DFT results

Formula & Space group & Theory & Remark & Net moment per formula unit [μB] \\
\hline
YBi$_2$Cu$_2$O$_4$Se$_2$ & I4/mmm & r2SCAN+rVV10 & - & 0.00 \\
Hf$_2$In$_2$N & R$\bar{3}$m & DFT-r2SCAN & - & 0.00 \\
Zr$_2$Mn$_7$ & Cm & DFT-r2SCAN & - & 5.42 \\
Co$_{21}$Ga$_2$C$_6$ & Fm$\bar{3}$m & DFT-PBE & another spin order may be lower & 17.84 \\
NaLu$_2$Ir & Fm$\bar{3}$m & DFT-PBE & - & 0.00 \\
CrRh$_6$Pd & P4/mmm & DFT (LDA) & doubtful & 0.61 \\
Sc$_3$Te$_2$S$_2$ & R$\bar{3}$m & DFT-r2SCAN & - & 0.00 \\
CaHfO$_3$ & R$\bar{3}$ & DFT-HSE06 & - & 0.00 \\
Tb$_2$NiIr & P2$_1$/m & DFT-r2SCAN & 4f moments left out & 0.00 \\
LaPtCuGe$_2$ & P4/nmm & DFT-r2SCAN & - & 0.00 \\
cubic double perovskite Sr$_2$CrReO$_6$ & - & PBE+U & - & 1.0 \\
Cs$_6$LiO$_2$ & Cmmm & DFT-r2SCAN & - & 0.37 \\
MnPtCoNi$_5$ & P4/mmm & DFT-HSE06 & another spin order may be lower & 10.65 \\
CrF$_3$ & R$\bar{3}$c & r2SCAN0 & in its own antiferromagnetic order & 0.00 \\
La4MgMo2O12 & R-3 & r2SCAN+U & - & 0.00 \\
Li$_2$MnFeAs$_2$O$_8$ & Pmc2$_1$ & DFT-HSE06 & not the ground state & 9.00 \\